First-principles data

When Sr$_2$CoRuO$_6$ (strontium cobalt ruthenium oxide) [No. 12] (calculated at 600 K) is calculated with r2SCAN+U, the intragranular κ$_{lat}$ along the a axis (grain size 100 nm) is 1.9 W/(m·K), the b-axis lattice thermal conductivity of a single 100 nm grain is 2.1 W/(m·K) and the κ$_L$ along c in a single 100 nm grain is 2.3 W/(m·K).